Calculated properties

DFT (r2SCAN) predicts that NiAu₂In₄ (R3̄m) has a lowest optical phonon frequency at Γ (imaginary shown as negative) of 54.92 cm⁻¹.
HSE06 + SOC predicts that TaMoN (P4/nmm) has an electrical conductivity per relaxation time σ/τ of the undoped material at 300 K of 680 ×10¹⁸ per Ω m s, an electrical conductivity per relaxation time σ/τ of the undoped material at 600 K of 670 ×10¹⁸ per Ω m s and an electrical conductivity per relaxation time σ/τ of the undoped material at 900 K of 660 ×10¹⁸ per Ω m s.
r2SCAN with HSE06 band edges gives Sr vacancy in SrAs2O6 (P-31m) (in the growth that favours it most) (remark: further charges may be stable) a midgap formation energy of 2.11 eV.
DFT (r2SCAN) predicts that Co₄CuC₄ (P3̄m1) (remark: the magnetic order is undecided) has a total magnetic moment per atom of 0.00 μB per atom.
r2SCAN+U gives CaU(PO₄)₂ (Pnma) a formation energy per atom of -3.15 eV atom⁻¹.
DFT (r2SCAN) gives CuMgScSe3 (Cmcm) an RMS atomic displacement (Cu, a axis, 298 K) of 0.131 Å, a root-mean-square displacement of copper atoms along b at 298 K of 0.124 Å, a root-mean-square displacement of copper along the c axis at 298 K of 0.119 Å, an RMS atomic displacement (Mg, a axis, 298 K) of 0.131 Å, a root-mean-square displacement of magnesium atoms along b at 298 K of 0.143 Å and a root-mean-square displacement of magnesium along the c axis at 298 K of 0.182 Å.
r2SCAN + SOC gives 6R-calcium disilicide (R3̄m) (remark: The undoped crystal's own electrons and holes change the coefficient by 10 μV/K or more up to 10²¹ per cm³ at 300 K, up to 10²¹ at 600 K and up to 10²¹ at 900 K, and the second set's often at heavier doping and lower temperature too. Those values, of which some even have their sign reversed, hang on the overlap, and on giving electrons and holes the same relaxation time. r2SCAN can close a real gap. HSE06 gives these bands no gap) a ratio of a-axis electrical conductivity to relaxation time at 300 K without doping of 160 ×10¹⁸ per Ω m s, a ratio of a-axis electrical conductivity to relaxation time at 600 K without doping of 160 ×10¹⁸ per Ω m s, a ratio of a-axis electrical conductivity to relaxation time at 900 K without doping of 160 ×10¹⁸ per Ω m s, an intrinsic electrical conductivity in the c direction divided by the relaxation time at 300 K of 100 ×10¹⁸ per Ω m s, an intrinsic electrical conductivity in the c direction divided by the relaxation time at 600 K of 100 ×10¹⁸ per Ω m s and an intrinsic electrical conductivity in the c direction divided by the relaxation time at 900 K of 100 ×10¹⁸ per Ω m s.
DFT (r2SCAN) predicts that MgBeSi₂As₄ (I4̄2m) has a volume of 21.0 Å^3/atom.
DFT (r2SCAN) predicts that FrPdIO₆ (P312) has an electric field gradient V_zz at Fr of -41.8 ×10²¹ V/m², an EFG asymmetry (Fr) of 0.00, an electric field gradient V_zz at I of 5.61 ×10²¹ V/m², an EFG asymmetry (I) of 0.00, a magnitude of the I quadrupole coupling constant of 93.3 MHz and a frequency of the uppermost I NQR line of 28.0 MHz.
r2SCAN+rVV10 and r2SCAN gives BaSe₂S (P4̄2₁m) an elastic modulus c11 of 57.1 GPa, an elastic modulus c12 of 34.9 GPa, an elastic modulus c13 of 22.3 GPa, an elastic modulus c33 of 59.5 GPa, an elastic modulus c44 of 24.7 GPa and an elastic modulus c66 of 36.1 GPa.
r2SCAN+rVV10 gives NiV₂Te₆ (C2/m) a bulk resistivity times mean free path along the axis where the product is largest of 188 ×10⁻¹⁶ Ω m².
r2SCAN+rVV10 gives Tl₂Sc₂US₆ (C2/m) an abs(m_spin) on U (SOC) of 1.73 μ_B.